Compound & Space group & Functional & Result \\
\hline
trigonal Ge1 Mn1 O6 Te1 & P312, No. 149 & r²SCAN+U & one-dimensional rms displacement of Mn atoms at 298 K 0.082 Å; one-dimensional rms displacement of Ge atoms at 298 K 0.063 Å; one-dimensional rms displacement of Te atoms at 298 K 0.058 Å; one-dimensional rms displacement of O atoms at 298 K 0.075 Å \\
tetragonal Ga1 Sc2 Zr1 & P4/mmm, No. 123 & DFT (r2SCAN) & reflection dip wavelength λ_dip 420 nm; reflectance at the dip minimum 47 % \\